Calculations on hole carriers in double perovskite NbScBa2O6 with r²SCAN + SOC yield a Seebeck coefficient at 300 K (doping 1e+18 per cm³) of 746 μV/K, a Seebeck coefficient at 300 K (doping 1e+19 per cm³) of 548 μV/K, a Seebeck coefficient at 300 K (doping 1e+20 per cm³) of 352 μV/K and a Seebeck coefficient at 300 K (doping 1e+21 per cm³) of 165 μV/K. Calculations on Sn6AgNi (space group R-3) with r2SCAN yield a states at Fermi level with spin-orbit coupling of 0.41 per eV per atom. Calculations on Y4LiS5 (space group I4/m) with r2SCAN yield a resistivity times mean free path along worst axis of 25.3 ×10⁻¹⁶ Ω m². With r²SCAN+rVV10, we obtain for PbAgBr4 (space group P21/c) a wavelength (dip in reflectance) of 580 nm and a reflectance (dip in reflectance) of 8 %. Calculations on GaAu3La4 (space group Pmm2) with r2SCAN yield a plasma frequency of 3.14 eV, a rms Fermi velocity of 3.53 ×10⁵ m/s, a resistivity times mean free path of 19.5 ×10⁻¹⁶ Ω m², a lowest plasma frequency of 2.14 eV, a highest plasma frequency of 3.91 eV and a resistivity times mean free path along best axis of 12.7 ×10⁻¹⁶ Ω m². Calculations on CrAl2Li3O6 (space group C2/m) with HSE06 yield a computed band gap of 5.71 eV. With r2SCAN, we obtain for La2Pt3CuP4 (space group P-4m2) a field gradient Vzz (La) of 2.79 ×10²¹ V/m², a field gradient's asymmetry (La) of 0.49, a quadrupole coupling size (La) of 13.9 MHz, a highest NQR line (La) of 2.90 MHz, a field gradient Vzz (Cu) of 0.48 ×10²¹ V/m² and a field gradient's asymmetry (Cu) of 0.00. With r2SCAN, we obtain for RuTiBaO6 (space group P312) a formation energy of -2.28 eV/atom. With r2SCAN, we obtain for a (010)-oriented surface of Al9Rh3Nd2 (space group Cmcm) a surface energy of 1.68 J/m2. With r²SCAN+rVV10 with HSE06 band edges, we obtain for an interstitial H atom (H(i)) in SnMgAsP (space group I212121) (defect formation energy minimized over growth conditions) a formation energy with Fermi level at valence band top (charge +1) of 0.47 eV and a formation energy with Fermi level at valence band top (charge -1) of 2.95 eV. Calculations on MoZn2SiN4 (space group Pc) with r2SCAN yield a computed band gap of 0.18 eV. With r2SCAN, we obtain for PdYF7 (space group P21/c) a computed band gap of 2.36 eV. Calculations on Mg2Si5N8 (space group Cc) (absolute temperature 600 K) with r2SCAN yield a cubic forces at classical thermal displacements percent of harmonic of 16, a four phonon percent of heat carrying phonons scattering of 14 and a tunnelling percent of conductivity of 26. With r2SCAN, we obtain for Ni5Sc (space group Cmmm) an absorption of a small sphere in water (400 to 700 nm) of 14 μm²/μm³ and an absorption of a small sphere in water (700 to 1350 nm) of 4.1 μm²/μm³. With r²SCAN with HSE06 band edges, we obtain for the 3C-SiC(110)–NbCrN interface (remark: this method failed its lab check) an electron barrier of 0.37 eV and a hole barrier of 1.85 eV. With r2SCAN, we obtain for Pt5Au3 (space group Cmmm) an interband ε2 (0.5 eV) of 120, an interband ε2 (0.75 eV) of 61, an interband ε2 (1 eV) of 41, an interband ε2 (1.25 eV) of 32, an interband ε2 (1.5 eV) of 26 and an interband ε2 (2 eV) of 19.